{"formula": "NdCoGe₃", "sg": "I4mm", "xc": "r2SCAN", "lightness (L*)": 81, "a*": -2, "b*": 5, "CIELAB chroma C*": 5}
{"formula": "Cu6InO8", "sg": "Fm-3m", "xc": "r2SCAN", "square root of the per-axis mean-square displacement (MSD) of Cu at 298 K [angstrom]": 0.074, "square root of the per-axis mean-square displacement (MSD) of In at 298 K [angstrom]": 0.066, "square root of the per-axis mean-square displacement (MSD) of O at 298 K [angstrom]": 0.080}
{"formula": "RhSn", "sg": "P6₃/mmc", "xc": "r2SCAN", "remark": "metallic, and in good metals electrons carry most of the heat", "B/G": 3.12, "longitudinal sound velocity [km s⁻¹]": 4.67, "speed of sound (transverse waves) [km s⁻¹]": 2.21, "mean sound speed [km s⁻¹]": 2.49, "Debye temperature (Θ_D) [K]": 277, "κ_ph,min [W/m·K]": 0.71}
{"formula": "Sr₂CaLaS₄", "sg": "P2/m", "xc": "r2SCAN+rVV10", "EFG V_zz (Ca) [×10²¹ V/m²]": -0.21, "electric field gradient asymmetry η at the calcium nucleus": 0.72, "magnitude of the Ca quadrupole coupling constant [MHz]": 0.208, "highest ν_NQR(Ca) [MHz]": 0.042, "EFG V_zz (La) [×10²¹ V/m²]": 1.49, "electric field gradient asymmetry η at the lanthanum nucleus": 0.88}
{"formula": "NiTi₆N₄", "sg": "Cmcm", "xc": "r2SCAN", "real part of the dielectric function at 633 nm": -3.6, "optical dielectric constant (imaginary part, 633 nm)": 16}
{"formula": "NaAl(PO4)F", "sg": "C2/c", "xc": "r2SCAN", "rigidity modulus [GPa]": 76.1, "modulus of elasticity in tension [GPa]": 188, "Poisson's ratio σ": 0.24, "density [g cm⁻³]": 3.32, "inverse volume compressibility [GPa]": 116, "A^U": 0.76, "experimental value": "density = 3.29 g/cm³ (lacroixite, monoclinic)"}
{"formula": "Sr₄Au₂In₅", "sg": "P2/m", "xc": "r2SCAN", "total DOS at the Fermi energy calculated with SOC [per eV per atom]": 0.48}
{"formula": "ZnAlPS", "sg": "R3m", "xc": "r2SCAN", "mean onsite force constant of the zinc atoms [N/m]": 102, "mean onsite force constant of the aluminum atoms [N/m]": 192, "mean onsite force constant of the phosphorus atoms [N/m]": 208, "mean onsite force constant of the sulfur atoms [N/m]": 150}